Simulation summary

We ran r²SCAN on CsTaTeO6 (space group P312) and found that its net magnetization is 0.00 μB per atom. When cubic MnCs$_2$Br$_6$ (space group No. 225) is calculated with r2SCAN+U+rVV10, the net magnetization is 0.00 μB per atom. When Sr2PtSiC6 (space group P-6m2) is calculated with GGA-PBEsol, the net magnetization is 0.00 μB per atom. When cubic Ta$_3$Sb (space group No. 223) is calculated with GGA-PBE, the net magnetization is 0.00 μB per atom. When cubic IrNaCs$_2$F$_6$ (space group No. 225) is calculated with r2SCAN+rVV10, the net magnetization is 0.00 μB per atom. We ran r²SCAN on tetragonal AlNiLiGe (space group No. 139) and found that its net magnetization is 0.00 μB per atom. When BaMgTaN3 (space group I4mm) is calculated with r²SCAN, the net magnetization is 0.00 μB per atom. We ran r²SCAN on orthorhombic RhHfGe (space group No. 62) and found that its net magnetization is 0.00 μB per atom. We ran r²SCAN on rhombohedral Al$_2$La$_6$As$_7$ (space group No. 148) and found that its net magnetization is 0.00 μB per atom. When KHg2(SO3)Cl3 (space group Cmc21) is calculated with HSE06+D3, the net magnetization is 0.00 μB per atom. We ran r²SCAN on tetragonal AlCsSiS$_4$ (space group No. 82) and found that its net magnetization is 0.00 μB per atom. When hexagonal PbZnBa (space group No. 194) is calculated with GGA-PBE, the net magnetization is 0.00 μB per atom. We ran r²SCAN on tetragonal ordered Ga$_{0.3}$Al$_{0.7}$ (space group No. 119) and found that its net magnetization is 0.00 μB per atom. We ran r2SCAN+U+rVV10 on spinel MnFe2O4 (space group Fd-3m) and found that its net magnetization is 0.71 μB per atom. In the lab, MnFe2O4 (Fd-3m) shows a saturation moment per atom of 0.714 μB (extrapolated to 0 K). We ran r²SCAN on monoclinic Cr$_4$FeNiS$_8$ (space group No. 10) and found that its net magnetization is 0.00 μB per atom. We ran r²SCAN on RuBe2Ga (space group Fm-3m) and found that its net magnetization is 0.00 μB per atom. We ran GGA-PBE on tetragonal VHf$_2$O$_6$ (space group No. 136) and found that its net magnetization is 0.11 μB per atom. When Rh3ZnAl2 (space group P-3m1) is calculated with r²SCAN, the net magnetization is 0.00 μB per atom. We ran r²SCAN on K2ZnI4 (space group P21) and found that its net magnetization is 0.00 μB per atom. We ran r2SCAN+rVV10 on Ra2CaBr6 (space group P-62m) and found that its net magnetization is 0.00 μB per atom. When monoclinic Ti$_3$AlS$_6$ (space group No. 12) is calculated with r²SCAN, the net magnetization is 0.00 μB per atom. We ran r2SCAN+rVV10 on monoclinic PdTeBr (space group No. 12) and found that its net magnetization is 0.00 μB per atom. We ran r2SCAN+rVV10 on hexagonal Sc$_2$C (space group No. 186) and found that its net magnetization is 0.00 μB per atom. When orthorhombic SnZr$_5$Sb$_3$ (space group No. 63) is calculated with r2SCAN+rVV10, the net magnetization is 0.00 μB per atom.